MgNiO2 (P4/mmm), (110) surface, ending in MgNiO2 over MgNiO2 by r2SCAN+U → calculated forbidden gap width at the crystal surface 3.23 eV
WSiO5 (C2/c), (110) surface, ending in Si over 2 O by DFT (r2SCAN) → calculated forbidden gap width at the crystal surface 2.71 eV
beta-vanadium pentoxide (#11), (10-2) facet, terminated by a half layer of O over O (out of VO), O, V, V (out of VO), a half layer of O and O by r2SCAN+rVV10 → calculated forbidden gap width at the crystal surface 1.80 eV
BaSi6N8 (#44), (010) facet, terminated by 2 N over N by DFT (r2SCAN) → calculated forbidden gap width at the crystal surface 2.55 eV
Zn2Cd3TeSe4 (#44), (010) facet, terminated by Se over Zn by r2SCAN+rVV10 → calculated forbidden gap width at the crystal surface 0.82 eV
Cs2PaF7 (C2/c), (10-1) surface, ending in F over Cs by DFT (r2SCAN) → calculated forbidden gap width at the crystal surface 4.61 eV
tin dioxide (#60), (001) facet, terminated by O over Sn, O, O, Sn, O, O and Sn by DFT (r2SCAN) → calculated forbidden gap width at the crystal surface 1.33 eV
AgCd2GaS4 (Pmn21), (110) surface, ending in Ag over S by DFT (r2SCAN) → calculated forbidden gap width at the crystal surface 1.59 eV
GdRbSe2 (#166), (10-11) facet, terminated by a half layer of Rb over Se by r2SCAN+rVV10 → calculated forbidden gap width at the crystal surface 2.28 eV
rock salt chromium nitride, (210) facet, terminated by CrN over CrN by DFT (r2SCAN) → calculated forbidden gap width at the crystal surface 0.01 eV
ScAsSe (Pnma), (001) surface, ending in Sc over Se by DFT (r2SCAN) → calculated forbidden gap width at the crystal surface 0.19 eV
nickel molybdate (#63), (110) facet, terminated by O over Mo and 3 O by r2SCAN+U → calculated forbidden gap width at the crystal surface 2.86 eV
β-GaSe (P63/mmc), (0001) surface, ending in Se over Ga by r2SCAN+rVV10 → calculated forbidden gap width at the crystal surface 1.46 eV
AgSrP (#194), (10-11) facet, terminated by a half layer of Sr over Ag by DFT (r2SCAN) → calculated forbidden gap width at the crystal surface 0.44 eV